- Gd<sub>3</sub>Ni<sub>2</sub>Hg<sub>2</sub> intermetallic [Cmmm]: r2SCAN meta-GGA ρλ along the worst axis 28.6 ×10⁻¹⁶ Ω m²
- CaYIn<sub>6</sub> intermetallic [P4/mmm]: r2SCAN meta-GGA small-sphere absorption in water over the 400–700 nm range 12 μm²/μm³, small-sphere absorption in water over the 700–1350 nm range 2.6 μm²/μm³
- VCl<sub>3</sub> (vanadium(III) chloride) [P-1]: r²SCAN+U+rVV10 energy above the convex hull 0.0 meV per atom, ρ 2.83 g cm⁻³ [experiment: VCl3 (R-3): density = 2.87 g/cm³ (X-ray density)]
- thallium lead tin bromide (TlPbSnBr<sub>6</sub>) [P-31c]: r²SCAN+rVV10 main component V<sub>zz</sub> of the EFG tensor at Br 21.9 ×10²¹ V/m², asymmetry parameter of the electric field gradient at Br 0.91, Br quadrupolar coupling constant C<sub>Q</sub> (absolute value) 164 MHz, highest zero-field quadrupole resonance frequency of the Br nuclei 92.4 MHz